Computed values

Within r2SCAN+rVV10, cubic ZrNiCu4 intermetallic [F-43m, No. 216] is found to have a DOS near EF (about ±0.2 eV) of 0.405 states/eV per atom.
In2MoO6 [P42/mnm] was studied in r2SCAN, where its elastic tensor component C11 equals 229 GPa, its elastic tensor component C12 equals 172 GPa, its elastic tensor component C13 equals 136 GPa, its elastic tensor component C33 equals 378 GPa, its elastic tensor component C44 equals 68.3 GPa and its elastic tensor component C66 equals 163 GPa.
rhombohedral ordered Mg0.5Hg0.5Br [R-3m, No. 166] was studied in r2SCAN+rVV10, where its dNN(Mg–Br) equals 2.65 angstrom and its dNN(Hg–Br) equals 3.68 angstrom.
Within r2SCAN, harmonic, C49 HfSi2 [Cmcm] is found to have a phonon cutoff frequency from r2SCAN of 463 1/cm, a r2SCAN frequency of the softest cell-doubling mode (imaginary shown as negative) of 75 1/cm and a r2SCAN upper-to-lower edge frequency ratio of the lowest phonon band gap (1 if no gap) of 1.223.
Within r2SCAN, the (211) columbite magnesium niobate surface is found to have a surface energy per unit area of 1.10 J/m2.
An In-for-Mg substitution (InMg) in tetragonal magnesium acetylide [P4_2/mnm, No. 136] (1 out of 16) was studied in PBEsol (remark: doubtful: the cell's symmetry or starting geometry may have kept it from a lower structure), where its ΔE_sub equals 2.78 eV.
A La-for-Sr substitution (LaSr) in trigonal strontium calcium oxide (Sr2CaO3) [P-3m1, No. 164] (growth conditions giving the lowest defect formation energy) was studied in r2SCAN with HSE06 band edges, where its defect formation energy with EF halfway between the VBM and CBM equals -1.53 eV.
monoclinic ordered ScPdGa0.5Al1.5 [Cm, No. 8] was studied in r2SCAN, where its (ρλ)_max (worst transport axis) equals 25.7 ×10⁻¹⁶ Ω m².